{"formula": "kyanite (Al2O5Si)", "case": "Al_i center", "xc": "HSE06", "remark": "further charges may be stable", "(3+/1+) charge transition level above the VBM [eV]": 4.95, "(3+/1+) charge transition level below the CBM [eV]": 2.77, "(1+/0) charge transition level above the VBM [eV]": 7.63, "(1+/0) charge transition level below the CBM [eV]": 0.09}